Formula & Space group & Functional & Result \\
\hline
In$_{2}$W$_{2}$O$_{5}$ & P2$_{1}$/c, No. 14 & r2SCAN+rVV10 & unit-cell volume (Z = 4) 527.0 Å³; volume per atom 14.64 Å³ \\
BiSbOS$_{2}$ & P4/nmm, No. 129 & rVV10 & volume of the unit cell (10 atoms) 218.4 Å³; volume per atom 21.84 Å³ \\
tin dioxide & P6$_{2}$22, No. 180 & PET-OMAD-S (machine-learned potential) & volume of the conventional unit cell (9 atoms) 202.5 Å³ \\
Au$_{4}$PdIn$_{2}$Sn & Pmm2, No. 25 & GGA-PBE & cell volume V (Z = 1) 166.4 Å³ \\
ZrTi$_{2}$BC$_{2}$ & Cmcm, No. 63 & r²SCAN & cell volume 274.8 Å³; number of formula units Z 4 \\
Ti$_{2}$Sn & P6$_{3}$/mmc, No. 194 & LDA & unit cell volume 102.9 Å³; number of atoms in the cell 6; volume per atom 17.15 Å³ \\
Ba$_{4}$Ge$_{3}$O$_{10}$ & C2, No. 5 & r²SCAN & cell volume 572.2 Å³; number of formula units Z 2 \\
LaAu$_{4}$Sn$_{6}$ & I$\bar{4}$2m, No. 121 & r²SCAN & volume of the conventional unit cell (Z = 2) 567.2 Å³; volume per atom 25.78 Å³ \\
cadmium oxide & Fm$\bar{3}$m, No. 225 & LDA & conventional cell volume 99.52 Å³; number of formula units Z 4 \\
lead titanate & P6$_{3}$/mmc, No. 194 & optB88-vdW & unit-cell volume 391.0 Å³; number of atoms in the cell 30 \\
Rb3K3TeS2Se3 & R3 & GGA-PBEsol & cell volume V (hexagonal axes, Z = 3) 1281 Å³; volume per atom 35.58 Å³ \\
Cs2SrPu3O12 & P-1 & r2SCAN+U & unit cell volume (Z = 1) 312.8 Å³ \\
rock-salt LaAs & Fm-3m & GGA-PBEsol & conventional cell volume 228.4 Å³; number of atoms in the cell 8; volume per atom 28.55 Å³ \\
Sr$_{3}$MnBi$_{2}$O$_{9}$ & P$\bar{3}$m1, No. 164 & SevenNet-0 (machine-learned potential) & conventional cell volume 219.2 Å³; number of formula units Z 1 \\
AlB3N4 & Pm & rev-vdW-DF2 & volume of the conventional unit cell 61.15 Å³; number of atoms in the cell 8 \\
Cu2HgPbS3Se & Cc & r²SCAN & unit cell volume (Z = 4) 734.9 Å³ \\